{"formula": "HfSSe", "sg": "P6_3mc", "xc": "PBE+D3(BJ)", "unit cell volume (Z = 2) [Å³]": 136.4}
{"formula": "Ag3Cu", "sg": "I4/mmm", "xc": "r2SCAN+rVV10", "unit cell volume (Z = 2) [Å³]": 124.8}
{"formula": "NiPSiO", "sg": "Pmc2_1", "xc": "r2SCAN", "cell volume [Å³]": 115.5, "number of formula units Z": 2, "volume per atom [Å³]": 14.43}
{"formula": "Sc5TiN6", "sg": "P-3m1", "xc": "PBEsol", "conventional cell volume (12 atoms) [Å³]": 129.1}
{"formula": "Y3Sc2Al3N8", "sg": "Cm", "xc": "r2SCAN", "unit-cell volume [Å³]": 397.2, "number of formula units Z": 2, "volume per atom [Å³]": 12.41}
{"formula": "Mg3MoP4", "sg": "Pmn2_1", "xc": "PET-OMAD-S (machine-learned potential)", "conventional cell volume (Z = 2) [Å³]": 375.4}
{"formula": "K2ZnTe2", "sg": "Ibam", "xc": "PBEsol", "unit cell volume [Å³]": 692.2, "number of formula units Z": 4}
{"formula": "AuCd4", "sg": "Ccce", "xc": "PBE", "unit cell volume [Å³]": 474.3, "number of formula units Z": 4}
{"formula": "B1 cadmium(II) telluride", "xc": "CHGNet 0.3.0 (machine-learned potential)", "unit cell volume (Z = 4) [Å³]": 231.4, "volume per atom [Å³]": 28.92}
{"formula": "palladium monohydride (PdH)", "sg": "P6_3mc", "xc": "r2SCAN", "conventional cell volume (Z = 2) [Å³]": 35.80}
{"formula": "CoO2H", "sg": "Pnnm", "xc": "r2SCAN+U", "conventional cell volume (Z = 2) [Å³]": 54.48}
{"formula": "FePt6Cu", "sg": "I4/mmm", "xc": "MACE-MPA-0 (machine-learned potential)", "unit cell volume (Z = 2) [Å³]": 237.9, "volume per atom [Å³]": 14.87}
{"formula": "tribasic barium phosphate (Ba3(PO4)2)", "sg": "P2_1/c", "xc": "r2SCAN", "unit-cell volume [Å³]": 523.4, "number of atoms in the cell": 26, "volume per atom [Å³]": 20.13}
{"formula": "NbRu2CoAl2", "sg": "Pmma", "xc": "HSE06", "unit-cell volume [Å³]": 163.7, "number of formula units Z": 2}
{"formula": "BaBi2Se6", "sg": "P-31m", "xc": "PBEsol", "cell volume [Å³]": 288.7, "number of formula units Z": 1}
{"formula": "Sn2Ge5Pb", "sg": "P3m1", "xc": "PBEsol", "unit cell volume [Å³]": 220.8, "number of formula units Z": 1}
{"formula": "KAgC2", "sg": "P4_2/mmc", "xc": "r2SCAN", "cell volume V [Å³]": 197.8, "number of atoms in the cell": 8, "volume per atom [Å³]": 24.73}
{"formula": "calcium dioxide (CaO2)", "sg": "Pa-3", "xc": "r2SCAN", "cell volume V [Å³]": 159.9, "number of formula units Z": 4}
{"formula": "Tl2Mg15Be15S32", "sg": "P-4", "xc": "r2SCANh", "unit cell volume [Å³]": 1197, "number of atoms in the cell": 64}
{"formula": "niobium monophosphide (NbP)", "sg": "I4_1md", "xc": "PBEsol", "cell volume V [Å³]": 125.5, "number of atoms in the cell": 8}
{"formula": "YV6Sn4Ge2", "sg": "P6/mmm", "xc": "r2SCAN", "unit cell volume [Å³]": 229.1, "number of formula units Z": 1, "volume per atom [Å³]": 17.62}
{"formula": "Sc2GaS", "sg": "P63/mmc", "xc": "SevenNet-l3i5 (machine-learned potential)", "unit cell volume [Å³]": 157.1, "number of atoms in the cell": 8}
{"formula": "Au2CuInBi", "sg": "P3m1", "xc": "PET-OMAD-S (machine-learned potential)", "conventional cell volume [Å³]": 102.2, "number of formula units Z": 1}
{"formula": "caesium silver bismuth bromide double perovskite", "xc": "optB86b-vdW", "volume of the conventional unit cell [Å³]": 1431, "number of formula units Z": 4, "volume per atom [Å³]": 35.77}